{"formula": "Ti3MoCo2Si2Ge", "sg": "Amm2", "xc": "DFT-PBEsol", "unit cell volume (Z = 2) [Å³]": 244.2}
{"formula": "Nb5RuGe2", "sg": "P-4m2", "xc": "DFT-PBEsol", "unit cell volume (Z = 1) [Å³]": 127.8, "volume per atom [Å³]": 15.97}
{"formula": "PdCuZn2", "sg": "Pmmn", "xc": "r2SCAN+SOC", "unit cell volume [Å³]": 106.2, "number of formula units Z": 2, "volume per atom [Å³]": 13.27}
{"formula": "LaCrSe3 (lanthanum chromium selenide)", "sg": "Pnma", "xc": "DFT (r2SCAN)", "unit cell volume (Z = 4) [Å³]": 472.4, "volume per atom [Å³]": 23.62}
{"formula": "FeCoSn2 intermetallic", "sg": "P21", "xc": "SevenNet-l3i5 (machine-learned potential)", "unit cell volume (Z = 2) [Å³]": 129.9}
{"formula": "InGaAl2S6", "sg": "P-3m1", "xc": "MACE-MPA-0 (machine-learned potential)", "unit cell volume [Å³]": 201.4, "number of atoms in the cell": 10, "volume per atom [Å³]": 20.14}
{"formula": "P2O", "sg": "Pnma", "xc": "rVV10", "unit cell volume (Z = 4) [Å³]": 192.3}
{"formula": "IrAu3Zn5 intermetallic", "sg": "I4mm", "xc": "DFT (r2SCAN)", "unit cell volume (Z = 2) [Å³]": 268.7}
{"formula": "ordered CsI0.75Br0.25", "sg": "Im-3m", "xc": "PW91", "unit cell volume [Å³]": 776.8, "number of atoms in the cell": 16}
{"formula": "Li2PtGa intermetallic", "sg": "F-43m", "xc": "DFT (LDA)", "unit cell volume (16 atoms) [Å³]": 209.5}
{"formula": "ordered LiMg0.5Cd0.5As", "sg": "P-4m2", "xc": "DFT (LDA)", "unit cell volume (6 atoms) [Å³]": 115.0}
{"formula": "Sr4CaCdAl14 intermetallic", "sg": "I-42m", "xc": "DFT (r2SCAN)", "unit cell volume (40 atoms) [Å³]": 943.6}
{"formula": "ordered CdS0.25Se0.75", "sg": "Cm", "xc": "AM05", "unit cell volume [Å³]": 443.1, "number of atoms in the cell": 16}
{"formula": "LiAlSe2", "sg": "Pna21", "xc": "DFT (r2SCAN)", "unit cell volume [Å³]": 372.6, "number of atoms in the cell": 16}
{"formula": "ordered Zr0.5Ti0.5Si", "sg": "Pmmm", "xc": "DFT-PBEsol", "unit cell volume [Å³]": 63.28, "number of atoms in the cell": 4, "volume per atom [Å³]": 15.82}
{"formula": "Sc6Sn2C (scandium tin carbide)", "sg": "P-3m1", "xc": "DFT-PBEsol", "unit cell volume [Å³]": 180.2, "number of formula units Z": 1, "volume per atom [Å³]": 20.02}
{"formula": "diamond cubic Si", "xc": "Tersoff (force field)", "unit cell volume [Å³]": 160.3, "number of atoms in the cell": 8, "volume per atom [Å³]": 20.04}
{"formula": "Ba2MgCl6 (barium magnesium chloride)", "sg": "I4/mmm", "xc": "r2SCAN+rVV10", "unit cell volume (18 atoms) [Å³]": 466.6}
{"formula": "Tm2Er7V10Ge10", "sg": "Immm", "xc": "DFT-PBE", "unit cell volume (58 atoms) [Å³]": 1083}
{"formula": "Zn2Zr3O8 (zinc zirconium oxide)", "sg": "C2/m", "xc": "DFT (r2SCAN)", "unit cell volume (26 atoms) [Å³]": 333.2}
{"formula": "Ni2Sn intermetallic", "sg": "P4/nmm", "xc": "DFT (LDA)", "unit cell volume (6 atoms) [Å³]": 81.43, "volume per atom [Å³]": 13.57}
{"formula": "PtAl2 intermetallic", "sg": "P-3m1", "xc": "PET-OMat-S (machine-learned potential)", "unit cell volume (3 atoms) [Å³]": 47.32}
{"formula": "CaTiN2 (calcium titanium nitride)", "sg": "I41/amd", "xc": "DFT-PBEsol", "unit cell volume (Z = 4) [Å³]": 182.5}
{"formula": "CsCl-type PdAl", "xc": "DFT-PBEsol", "unit cell volume (2 atoms) [Å³]": 28.27, "volume per atom [Å³]": 14.14}